Computed values

Crystal & Space group & Case & Method & Remark & Result \\
\hline
PrCoGe2 & Cmcm & - & DFT-r2SCAN & - & density 7.60 g/cm³; energy above competing phases -19 meV/atom; states at Fermi level 0.35 per eV per atom \\
4H-SiC/a-B₀.₈Ca₀.₂O₁.₄ interface & - & - & r2SCAN with hybrid band edges & a learned potential made the glass; this method failed a lab check: barrier for electrons & electron barrier 2.828 eV \\
MnIn12 & Im-3 & - & DFT-PBEsol & - & calculated band gap 0.00 eV \\
Ba₃CoScO₆ & R-3c & T = 300 K & r2SCAN+U & - & lattice thermal conductivity within one 100 nm grain (a) 3.0 W/(m K); lattice thermal conductivity within one 100 nm grain (b) 3.0 W/(m K); lattice thermal conductivity within one 100 nm grain (c) 9.6 W/(m K) \\
Ca₃Pt₄Ga₇ & C2/m & - & DFT-r2SCAN & - & states at the Fermi level 0.34 per eV per atom \\
Ta₂IrGa₃ & P6₃/mmc & - & DFT-r2SCAN & - & field gradient's asymmetry (Ta) 0.00; field gradient Vzz (Ga) -5.01 ×10²¹ V/m²; field gradient's asymmetry (Ga) 0.57 \\
FePdMn2N & P4/mmm & - & PBEsol+SOC & - & magnetic moment 1.58 μB/atom \\
TiV5 & P-1 & - & DFT-r2SCAN & - & states at the Fermi level per eV per atom of its element (Ti 3d) 0.89; states at the Fermi level per eV per atom of its element (V 3d) 0.87 \\
Ti2Se3 & R-3c & - & DFT-r2SCAN & - & electrons per atom (filled shells, Ti 3d) 2.8; band centre from the Fermi level (filled shells, Ti 3d) -2.43 eV; electrons per atom (filled shells, Se 4p) 4.6; band centre from the Fermi level (filled shells, Se 4p) -3.59 eV \\
Cs2Rb3KI6 & C2/m & - & r2SCAN+rVV10 & - & calculated least direct gap 4.41 eV; calculated band gap with spin-orbit coupling 4.10 eV \\
Pt₂InSn & P-6m2 & - & DFT-r2SCAN & - & shear modulus 41.2 GPa; Young's modulus 113 GPa; Poisson ratio 0.37; density 12.8 g/cm³; hydrostatic bulk modulus 138 GPa; universal anisotropy index 2.9 \\
SnPbSi & P3m1 & in the SnGeSi lattice & MS2 & - & density of states within about 0.2 eV of the Fermi level 0.163 states/eV per atom \\
NiAg3 & I4/mmm & - & HISS & - & calculated band gap 0.00 eV \\
WMoFe₂ & R3m & - & DFT-PBEsol & - & shear modulus 136 GPa; Young's modulus 353 GPa \\
C14H18N3OP & Cmc21 & - & r2SCAN+rVV10 shifted to the HSE06 gap & - & refractive index at 589 nm (along a) 1.94; refractive index at 589 nm (along b) 1.77; refractive index at 589 nm (along c) 1.68 \\
MnIrPd₆ & Fm-3m & - & DFT-r2SCAN & - & states at the Fermi level 1.09 per eV per atom \\
Ge/a-Ga₀.₈Hf₀.₂O₁.₆ interface & - & - & dielectric-dependent PBE0 & a learned potential made the glass; this method failed its lab check & calculated insulator gap 5.076 eV \\
TaCr₃Al₂C₂ & P3m1 & - & HSEsol+SOC & - & density of states within about 0.2 eV of the Fermi level 0.318 states/eV per atom \\
Cu₃InO₆ & Cmmm & - & DFT-r2SCAN & - & mean Bader basin volume (Cu) 8.7 Å³; mean Bader basin volume (In) 11.2 Å³; mean Bader basin volume (O) 11.1 Å³ \\
NaAgCl₃ & R-3c & - & DFT-r2SCAN & - & electrons per atom (filled shells, Ag 4d) 9.5; band centre from the Fermi level (filled shells, Ag 4d) -3.47 eV; electrons per atom (filled shells, Cl 3p) 5.6; band centre from the Fermi level (filled shells, Cl 3p) -2.42 eV \\
TiRe/β-Ga₂O₃(-201) interface & - & - & DFT-r2SCAN & - & interface energy -0.43 J/m² \\
C₈H₁₇N₃O₅ & P2₁ & - & r2SCAN+rVV10 & - & energy above hull 105 meV/atom; cohesive energy 4.44 eV/atom; density 1.43 g/cm³ \\
GdYRu₂Si₄ & Pm & - & DFT-r2SCAN & - & states at the Fermi level 0.38 per eV per atom \\
CaBi₂IrO₈ & Cmmm & - & DFT-HSE06 & - & sizes of the largest moments within atomic spheres (Ir) 0.91 μB; sizes of the largest moments within atomic spheres (O) 0.19 μB \\
CaYAgTe₃ & Pnma & - & r2SCAN+rVV10 & - & isochoric specific heat at 298 K 0.235 J/(g K) \\
Rh & - & - & DFT-r2SCAN & - & density of states within about 0.2 eV of the Fermi level 1.263 states/eV per atom; mean Fermi velocity 6.314 10⁵ m/s \\
Fe₂WO₆ & Pbcn & - & r2SCAN+U & - & field gradient Vzz (W) 10.2 ×10²¹ V/m²; field gradient's asymmetry (W) 0.12 \\
Sc3Au2In & P4/mmm & - & DFT-r2SCAN & - & width of hyperbolic range 0.00 eV; mean interband ε2 from 800 to 2500 nm 24 \\
trigonal Rb₂GeF₆ & - & - & DFT-r2SCAN & - & shear modulus 15 GPa; Young's modulus 40 GPa \\
Na₄SrAs₂ & R-3m & - & DFT-r2SCAN & - & r2SCAN gap without the coupling 1.08 eV \\
Au₂BrI & P4₂cm & - & MACE-MPA-0+D3(BJ) (machine-learned potential) & without LO-TO splitting & highest zone-center phonon 219 cm-1 \\
Mg₂Cd₃Se₅ & I-4m2 & cadmium-on-selenium antisite defect (CdSe), Wyckoff site 2c, atomic coordinates 0, 0.5, 0.25 & r2SCAN+rVV10 with HSE06 band edges & - & zero phonon line (hole capture at charge +1) 1.43 eV; relaxation energy (hole capture at charge +1) 0.41 eV; mean phonon energy (hole capture at charge +1) 16 meV; lower bound on the Huang Rhys factor (hole capture at charge +1) 25.3; classical barrier to nonradiative capture (hole capture at charge +1) 0.63 eV; emission peak if radiative (hole capture at charge +1) 1.02 eV \\